Simulation summary

Within r2SCAN, Ni8Ru (I4/mmm) is found to have a colour CIELAB (L*) of 86, a colour CIELAB (a*) of 1, a colour CIELAB (b*) of 1 and a colour CIELAB (C*) of 1.
Within r2SCAN, InZn$_{4}$Sr$_{5}$ (P4/mmm) is found to have an interband ε2 (3 eV) of 4.1 and an interband ε2 (5 eV) of 4.8.
Within r2SCAN+U, Fe$_{2}$Bi$_{2}$O$_{7}$ (Fd$\bar{3}$m) is found to have a magnetisation of 0.69 T and a spin polarisation at Fermi level of 100 %.
Sc$_{2}$SbSe (R$\bar{3}$m) was studied in r2SCAN, where its formation energy equals -1.47 eV/atom.
Within r2SCAN+rVV10, Sn$_{2}$ZrBr$_{8}$ (C2/m) is found to have a distance to the next valence band of 0.11 eV.
Within r2SCAN+rVV10, Sn$_{4}$RhSr (I4/mcm) is found to have a shear modulus of 29 GPa and a Young's modulus of 74 GPa.
Within r2SCAN + spin-orbit coupling, conduction-band electrons in ordered Sc$_{0.125}$Al$_{0.875}$N (Cm) is found to have a highest power factor over relaxation time (with a coefficient of at least 100 microvolt per K, 300 K) of 2.3 ×10¹⁰ W/(m K² s) and a highest power factor over relaxation time (with a coefficient of at least 100 microvolt per K, 600 K) of 15 ×10¹⁰ W/(m K² s).
TaMo$_{2}$TiO$_{8}$ (P$\bar{6}$m2) was studied in HSE06, where its theoretical band gap equals 0.00 eV.
Y$_{2}$Se$_{3}$ (C2/m) (+3% equibiaxial strain in (001), other strain components zero) was studied in PET-OMat-S (machine-learned potential), where its lowest optical phonon at the zone centre (negative if imaginary) equals 61.41 cm⁻¹.
Within r2SCAN, SrTi(PO4)2 (C2/m) is found to have a hole mass (along b) of 1.6 m_e and a hole mass (at 18° from [10−1]) of 2.1 m_e.
Within HSE12, AlZr$_{3}$O (Cmcm) is found to have a density of states within about 0.2 eV of the Fermi level of 0.383 states/eV per atom.
CdKCs$_{2}$F$_{5}$ (Immm) was studied in HSE06, where its theoretical least direct gap equals 6.31 eV and its theoretical band gap with spin-orbit coupling equals 6.08 eV.
CrSi$_{4}$O$_{10}$ (P$\bar{1}$) was studied in r2SCAN+U, where its field gradient Vzz (Cr) equals -7.07 ×10²¹ V/m², its field gradient's asymmetry (Cr) equals 0.14, its quadrupole coupling size (Cr) equals 25.7 MHz and its highest NQR line (Cr) equals 12.9 MHz.
Within r2SCAN+rVV10, cubic C (110) with a ThRh$_{3}$ (110) overlayer is found to have a shortest distance across of 2.06 Å.
R-3 CaPtF6(01-12) on R-3m Sr3V2O8(01-12), fit 2 was studied in r2SCAN+rVV10, where its work of separation equals 0.829 J/m², its shortest distance across equals 2.21 Å and its interface dipole equals 0.710 eV.
LiAg$_{2}$AsTe$_{2}$Se$_{2}$ (C2) was studied in HSE06, where its electron effective mass equals 0.42 m_e.
V$_{Cu}$[0] (next to 6 Cu and 8 Zr) in Cu$_{3}$RhZr$_{4}$ (R$\bar{3}$m) (32-atom supercell, referenced to the pure elements) was studied in HSE06 (remark: doubtful: it includes the strain energy of another functional's geometry), where its formation energy equals 1.32 eV.
SrAg2GaAl (P4/nmm) was studied in r2SCAN, where its reflectance (450 nm) equals 68 %, its reflectance (550 nm) equals 77 %, its reflectance (633 nm) equals 76 % and its reflectance (650 nm) equals 77 %.
Ag6SeS2 (C2/m) was studied in HSE06, where its theoretical band gap equals 0.72 eV.
Within r2SCANh, Ga12Al3BiP16 (I-43m) is found to have a magnetic moment of 0.00 μB/atom.
Within Boltzmann equation in r2SCAN+rVV10, InY$_{3}$Se$_{6}$ (Cmc2$_{1}$) is found to have a share of the lattice thermal conductivity that is tunnelling between modes at 300 K by the Boltzmann equation in r2SCAN of 9.32 %, a ratio of the lattice thermal conductivity in r2SCAN with dispersion forces at 300 K in the best direction to that in the worst of 1.48, a lattice thermal conductivity in r2SCAN with dispersion forces at 300 K in the worst direction of 1.68 W/(m K), a mean width of the phonons, as a share of their frequency, in r2SCAN with dispersion forces at 300 K of 1.5 % and a mean lattice thermal conductivity at 300 K by the Boltzmann equation in r2SCAN of 2.14 W/(m K).
La$_{6}$SiP$_{4}$ (Cmcm) was studied in r2SCAN+rVV10, where its formation energy equals -1.49 eV/atom.
Pt$_{Pd}$ in CuPd$_{2}$Mg (P4/mmm) (1 out of 16) was studied in PBEsol, where its density of states within about 0.4 eV of the Fermi level equals 0.271 states/eV per atom.
ordered Ba$_{0.5}$Sr$_{0.5}$NiP (P$\bar{3}$m1) was studied in r2SCAN, where its Curie temperature equals 11 K, its mean field temperature equals 13 K, its Curie Weiss temperature equals 13 K and its magnon bandwidth equals 65 meV.